Simulation summary

[DFT-r2SCAN] Ir6MgSc5 (Immm): DOS at the Fermi level = 0.26 per eV per atom
[a dielectric-dependent hybrid + spin-orbit coupling] interface of β-Al0.75In0.5Ga0.75O3 with β-AlGaO3, coherently strained to (001)-oriented β-Ga2O3: E_c(second layer) - E_c(first layer) = 0.813 eV, computed band gap E_g of the first layer = 4.99 eV, computed band gap E_g of the second layer = 6.04 eV
[AM05] K2SiAsP (Ima2) (remark: doubtful: it includes the strain energy of another functional's geometry): heat of formation = -0.46 eV atom⁻¹
[DFT-r2SCAN] MnFe3 (Imm2): maximum ρλ over the transport axes = 11.2 ×10⁻¹⁶ Ω m², current spin polarization = 69 %
[DFT-r2SCAN] rutile (titanium dioxide), complex formed by Ti-site Ga and Ti-site Al (remark: sensitive to the host's soft mode): (0/2-) level relative to the valence band maximum = -0.32 eV
[DFT-HSE06] GaIn3Se4S2 (I41/amd): computed band gap E_g = 1.36 eV
[r2SCAN+rVV10] CdC2O4·3H2O (P-1): m*_e (∥ layers) = 6.1 m_0, n-type DOS effective mass = 11 m_0, N_C (300 K) = 9.2e+20 cm^-3, energy offset of the second conduction band from the first = 0.07 eV, m_h* = 6.0 m_0, hole mass m_h along the layers = 4.6 m_0
[r2SCAN+rVV10] amorphous Sb32Se68: avg. bond length = 2.606 Å, ΔE_form = -0.122 eV atom⁻¹
[DFT-r2SCAN] MnCd2Se3 (Cc): antiferromagnetic-to-paramagnetic transition temperature = 32 K, mean-field transition temperature T_MF = 140 K, asymptotic Curie temperature = -155 K
[DFT-r2SCAN] Ho2SbO2 (I4/mmm), (001) surface, ending in Sb over Ho: workfunction = 5.31 eV
[r2SCAN+rVV10] a-Sb22Te59Se19 (at.%) (remark: a learned potential made the glass; its conductivities tend to be high): Cahill-Watson-Pohl minimum thermal conductivity at T = 300 K = 0.24 W/(m·K), high-temperature minimum thermal conductivity (Cahill model) = 0.25 W/(m·K), longitudinal wave velocity = 2.24 km/s, shear-wave velocity V_S = 1.20 km/s
[r2SCAN+U] NiCu2Ba2F12 (P-1): average frequency weighted by the Ba partial VDOS = 91 1/cm, average frequency weighted by the Cu partial VDOS = 281 1/cm, average frequency weighted by the Ni partial VDOS = 252 1/cm, average frequency weighted by the F partial VDOS = 289 1/cm